V2MoRuN2 [C2]
functional: PET-MAD-S 1.6 (machine-learned potential)
unit cell volume (12 atoms): 131.8 Å³